DFT results

Compound	Case	Functional	Remark	(+2/0) CTL above the VBM [eV]	(+2/0) CTL below the CBM [eV]
BGO (Bi4Ge3O12)	missing oxygen atom	r2SCAN with HSE06 band edges	further charges may be stable	1.93	3.03